Simulation summary

Calculations on a film of CaF2-type nickel disilicide (111) on cubic cobalt disilicide (111), lattice match 2 with r²SCAN+rVV10 yield a work of interfacial separation of 2.18 J/m², a shortest interatomic distance across the interface of 2.26 Å and a Φ(NiSi2) − Φ(CoSi2) of -0.641 eV.

Calculations on C4H20Cl4CoN2O4 [P-1, No. 2] with HSE06 yield a calculated band-gap energy of 4.85 eV.

With r²SCAN with HSE06 band edges, we obtain for F on O's site in BiNbO4 [P-1] (site 2i at 0.46 0.17 0.86) (remark: further charges may be stable) a number of singly occupied orbitals in the +1 charge state of 0.00 and a number of singly occupied orbitals in the 0 charge state of 1.

Calculations on the niobium cobalt arsenide NbCoAs [Pnma, No. 62] with r²SCAN yield an elastic tensor component C11 of 329 GPa, an elastic tensor component C12 of 171 GPa, an elastic tensor component C13 of 131 GPa, an elastic tensor component C22 of 315 GPa, an elastic tensor component C23 of 172 GPa and an elastic tensor component C33 of 330 GPa.

Calculations on ZrNb3Zn8 [P3m1] with r²SCAN yield a nearest-neighbour spacing d(Zn–Zn) of 2.45 Å, a shortest Nb–Zn distance of 2.90 Å, a nearest-neighbour spacing d(Nb–Nb) of 2.92 Å and a shortest Zr–Zn distance of 2.96 Å.

Calculations on In3BP4 [R-3m, No. 166] (under an applied pressure of 6 GPa) with r²SCAN yield a volume of 17.0 Å3/atom.

Calculations on intermetallic Zr5CuBi3 [P63/mcm, No. 193] with r²SCAN yield a ΔHf of -0.48 eV/atom.

Calculations on V4Ti4Sr7NaN16 [Cm, No. 8] with r²SCAN yield a volume of 14.0 Å3/atom.

Calculations on ThLaSe4Cl4 [C2, No. 5] with rVV10 yield a ΔHf of -1.70 eV/atom.

Calculations on intermetallic SrZn5 [F-43m, No. 216] with HSE06 yield a ΔHf of -0.04 eV/atom.

Calculations on amorphous GeAsTeSe (atomic ratio Ge:As:Te:Se = 27:24:20:29) with r²SCAN+rVV10 (remark: a learned potential made the glass) yield a density of 4.839 g/cm^3, a Young's modulus of elasticity of 23.947 GPa, an average coordination number Z of 2.790, an average bond distance of 2.501 Å and a per-atom formation energy of -0.033 eV/atom.

Calculations on intermetallic Y6NiRu5 [Immm, No. 71] with r²SCAN yield a DOS(EF) of 0.53 per eV per atom.

Calculations on a Na_i center in sodium magnesium telluride Na14Mg2Te9 [P-3, No. 147] with DD-RSH-CAM yield an ε(+/0) − Ev of 3.95 eV and an Ec − ε(+/0) of 0.08 eV.

With r²SCAN, we obtain for Zn4SeS3(11-20) surface [R3m, No. 160] (terminated by Zn4SeS3 over Zn4SeS3) an E_surf of 0.49 J/m².

Calculations on the scandium rhodium carbide Sc3RhC4 [C2/m, No. 12] with r²SCAN + SOC (remark: The undoped crystal's own electrons and holes change the coefficient by 10 μV/K or more up to 10²¹ per cm³ at 300 K, up to 10²¹ at 600 K and up to 10²¹ at 900 K, and the second set's often at heavier doping and lower temperature too. Those values hang on the overlap, and on giving electrons and holes the same relaxation time. r2SCAN can close a real gap) yield an electrical conductivity per relaxation time σ/τ of the undoped material in its most conductive direction at 300 K of 120 ×10¹⁸ per Ω m s, an electrical conductivity per relaxation time σ/τ of the undoped material in its most conductive direction at 600 K of 130 ×10¹⁸ per Ω m s, an electrical conductivity per relaxation time σ/τ of the undoped material in its most conductive direction at 900 K of 140 ×10¹⁸ per Ω m s, a second-highest principal conductivity over scattering time at 300 K without doping of 60 ×10¹⁸ per Ω m s, a second-highest principal conductivity over scattering time at 600 K without doping of 72 ×10¹⁸ per Ω m s and a second-highest principal conductivity over scattering time at 900 K without doping of 87 ×10¹⁸ per Ω m s.

With PBEsol, we obtain for intermetallic NbWRu2Rh2 [Imm2, No. 44] a volume of 14.9 Å3/atom.

With r²SCAN+U, we obtain for the nickel tantalum oxide NiTaO4 [P2/c, No. 13] (at T = 600 K) a phonon frequency at 50% of cumulative κ_lat (grain size 100 nm) of 82 1/cm and a phonon frequency at 90% of cumulative κ_lat (grain size 100 nm) of 323 1/cm.

With rVV10, we obtain for a 2D form of indium aluminum telluride InAlTe3 [R3m, No. 160] (2 layers thick) a density of states N(E) averaged over approximately EF ± 0.2 eV of 0.397 states/eV per atom.

Calculations on amorphous La–Mg–Hf–O (27.5 at.% La, 9.4 at.% Mg, 4.1 at.% Hf and 58.9 at.% O) with r²SCAN+rVV10 (remark: a learned potential made the glass) yield a density of 6.15 g/cm^3.

Calculations on WTiZnBa3O9 [P63mc, No. 186] with r²SCAN yield a shear elastic modulus of 51.6 GPa, a Young's modulus of elasticity of 136 GPa, a transverse contraction ratio of 0.32, a density of 6.83 g/cm^3, an incompressibility K of 123 GPa and a universal anisotropy index (5G_V/GR + KV/KR − 6) of 0.40.

Calculations on Ga2Ag2Se3S [C2, No. 5] with HSE06 + SOC yield an intrinsic carrier density at 900 K of 1.2e+15 per cm³.

With r²SCAN, we obtain for Ti5B6 [Cmmm] a ΔHf of -0.96 eV/atom.

With r²SCAN+D3(BJ), we obtain for Zr5Bi [Cmmm] (remark: doubtful: it includes the strain energy of another functional's geometry) a ΔHf of -0.19 eV/atom.

With r²SCAN, we obtain for the barium copper selenide BaCu2Se3 [P21/m, No. 11] an EFG tensor eigenvalue Vzz for Ba of 1.13 ×10²¹ V/m², a barium electric field gradient (EFG) asymmetry parameter of 0.30, a magnitude of CQ(Ba) of 6.46 MHz and a highest NQR transition frequency for Ba of 3.28 MHz.